First-principles data

Calculations on a film of CaO(100) on Ga$_2$AsP(001) [zincblende (100)] with r²SCAN+rVV10 yield an ideal work of separation of 0.91 J m⁻², a minimum atom–atom distance between film and substrate of 1.94 Å and an interface dipole Δ of -2.78 eV.
Calculations on Ti$_4$Cr$_2$C$_3$As$_3$ in C2/c with DFT (r2SCAN) yield a volume per atom of 12.7 Å^3/atom.
Calculations on SrCa2Pd8Pt in R-3m with DFT (r2SCAN) yield a spectral width of the indefinite-permittivity range of 0.00 eV and a ⟨ε$_2$^inter⟩ (800–2500 nm) of 43.
With r²SCAN+D3(BJ), we obtain for a sheet of Hf4PtS10 in C2/m (2 layers) a cleavage energy E$_{cl}$ of 0.36 J m⁻².